CuPd4Ba2Ge3 (space group P-4m2, no. 115); DFT (r2SCAN); states at the Fermi level: 0.49 per eV per atom
Ta6Nb5 (space group C2/m); DFT (r2SCAN); states at the Fermi level: 1.27 per eV per atom
Ni3Ca3Si2 (space group Pnma, no. 62); DFT (r2SCAN); states at the Fermi level: 0.53 per eV per atom
Ga4ZnCu3Ca2 (space group P-4m2, no. 115); DFT (r2SCAN); states at the Fermi level: 0.39 per eV per atom
ZnNi2Fe (space group Cmmm, no. 65); DFT (r2SCAN); states at the Fermi level: 0.46 per eV per atom
TaNb2Mn (space group P4/mmm); DFT (r2SCAN); states at the Fermi level: 1.06 per eV per atom
Pd6AuBi (space group P4/mmm); DFT (r2SCAN); states at the Fermi level: 0.69 per eV per atom
Mg3TiAu12 (space group P4/mmm); DFT (r2SCAN); states at the Fermi level: 0.45 per eV per atom